A sheet of SnS2 (+1.2% biaxial strain in its plane) was studied in LDA (remark: without LO-TO splitting), where its top zone-centre optical mode equals 352 cm-1.

monoclinic Ta2WO8 (space group #8) (+2.25% biaxial strain in the (001) plane) was studied in HSE06 (remark: without LO-TO splitting), where its top zone-centre optical mode equals 929 cm-1.

Within r²SCAN, orthorhombic BeGeN2 (space group #33) (remark: without LO-TO splitting) is found to have a top zone-centre optical mode of 824 cm-1.

trigonal NiCo2Si2 (space group #156) was studied in HSE03 (remark: without LO-TO splitting), where its top zone-centre optical mode equals 479 cm-1.